DFT results

Formula, Space group, Method, Calculated band gap [eV]
AuSbSe, "Pc, #7", HSE06, 0.7